{"formula": "MnAlO4", "sg": "I41md, no. 109", "xc": "r2SCAN", "average manganese spin moment with its induced spin polarisation included [μ_B]": 2}
{"formula": "GdPdBi", "sg": "F-43m, no. 216", "xc": "r²SCAN+rVV10", "average gadolinium spin moment with its induced spin polarisation included [μ_B]": 7}
{"formula": "strontium manganate(VI)", "sg": "P21/c, no. 14", "xc": "r²SCAN+U", "average manganese spin moment with its induced spin polarisation included [μ_B]": 1}
{"formula": "SrMnCl6", "sg": "C2/c", "xc": "r²SCAN+U+rVV10", "average manganese spin moment with its induced spin polarisation included [μ_B]": 3}
{"formula": "InVBr3", "sg": "Pnma, no. 62", "xc": "r²SCAN+U+rVV10", "average vanadium spin moment with its induced spin polarisation included [μ_B]": 3}
{"formula": "Cs2NiF5", "sg": "P4/mmm", "xc": "r²SCAN+U", "average nickel spin moment with its induced spin polarisation included [μ_B]": 1}
{"formula": "TiNiB3", "sg": "Cmcm, no. 63", "xc": "r2SCAN", "average nickel spin moment with its induced spin polarisation included [μ_B]": 0.32}
{"formula": "BaMnGe2S6", "sg": "C2/c, no. 15", "xc": "r2SCAN", "average manganese spin moment with its induced spin polarisation included [μ_B]": 5}
{"formula": "Bi2MgVO6", "sg": "P21/c", "xc": "r²SCAN+U", "average vanadium spin moment with its induced spin polarisation included [μ_B]": 1}
{"formula": "Ca2AlRuO6", "sg": "C2/m, no. 12", "xc": "r2SCAN", "average ruthenium spin moment with its induced spin polarisation included [μ_B]": 2.85}
{"formula": "Ag2TiV2S6", "sg": "C2/m, no. 12", "xc": "r2SCAN", "average vanadium spin moment with its induced spin polarisation included [μ_B]": 2}
{"formula": "Cu(O2)F", "sg": "Pmn21", "xc": "r2SCAN", "average copper spin moment with its induced spin polarisation included [μ_B]": 0.77}